Simulation summary

monoclinic YLuS$_{2}$Te (#5) | DFT (r2SCAN) | volume of the unit cell (10 atoms): 292.7 Å³
GaAl5P6 (Cm) | DFT (r2SCAN) | volume of the unit cell (24 atoms): 490.7 Å³
BaAgP (P63/mmc) | r2SCAN+rVV10 | volume of the unit cell (6 atoms): 154.3 Å³
Th3P4-type La$_{3}$Te$_{4}$ | LAK | volume of the unit cell: 969.6 Å³ | number of formula units Z: 4
orthorhombic Zr$_{3}$CoC$_{3}$ (#47) | DFT-PBEsol | volume of the unit cell: 178.9 Å³ | number of atoms in the cell: 14
tetragonal YCuOSe (#129) | MACE-MPA-0+D3(BJ) (machine-learned potential) | volume of the unit cell: 128.9 Å³ | number of formula units Z: 2
tetragonal V$_{7}$Ge (#139) | PET-OMat-S (machine-learned potential) | volume of the unit cell (Z = 2): 217.0 Å³
trigonal GeSi$_{11}$ (#156) | DFT-PBEsol | volume of the unit cell: 242.9 Å³ | number of formula units Z: 1
tetragonal CaRh$_{4}$Ge$_{6}$ (#121) | DFT (r2SCAN) | volume of the unit cell: 385.0 Å³ | number of atoms in the cell: 22
trigonal TiW$_{3}$Si$_{2}$C$_{6}$ (#156) | BEEF-vdW | volume of the unit cell: 146.1 Å³ | number of formula units Z: 1
trigonal Zr$_{3}$NbAl$_{2}$C$_{2}$ (#156) | DFT-PBEsol | volume of the unit cell (Z = 1): 129.8 Å³
tetragonal Sc$_{2}$Ti$_{2}$BiSb (#107) | DFT-PBEsol | volume of the unit cell: 249.6 Å³ | number of formula units Z: 2
Hg7SSe6 (Imm2) | PBE+D3(BJ) | volume of the unit cell (Z = 2): 817.7 Å³
monoclinic Sn$_{2}$SbTeSe$_{3}$ (#5) | DFT-PBEsol | volume of the unit cell: 813.3 Å³ | number of atoms in the cell: 28
KLiCu2Br4 (I222) | DFT-PBEsol | volume of the unit cell: 428.7 Å³ | number of formula units Z: 2
Ta2NiPd11Al2 (I4/mmm) | DFT-PBEsol | volume of the unit cell: 459.4 Å³ | number of atoms in the cell: 32
rhombohedral CsKAuCl (#160) | DFT-PBEsol | volume of the unit cell (hexagonal axes): 453.4 Å³ | number of atoms in the cell: 12 | volume per atom: 37.78 Å³
antifluorite rubidium sulfide | MS2 | volume of the unit cell: 465.9 Å³ | number of atoms in the cell: 12
Ba4Sn2TiRuO12 (I4/mmm) | DFT-PBE | volume of the unit cell: 564.3 Å³ | number of formula units Z: 2 | volume per atom: 14.11 Å³
tetragonal Pd$_{2}$PtZn$_{3}$ (#123) | DFT (r2SCAN) | volume of the unit cell: 84.00 Å³ | number of formula units Z: 1
Pd2Si (I4/mmm) | TPSS | volume of the unit cell (6 atoms): 92.00 Å³
tetragonal HfZrCo$_{4}$B$_{4}$ (#123) | DFT (r2SCAN) | volume of the unit cell: 101.1 Å³ | number of formula units Z: 1 | volume per atom: 10.11 Å³
beta-sodium gallate | DFT (r2SCAN) | volume of the unit cell (Z = 4): 209.5 Å³
monoclinic Pt$_{2}$Pd$_{2}$Ni$_{5}$ (#12) | DFT (r2SCAN) | volume of the unit cell (18 atoms): 229.4 Å³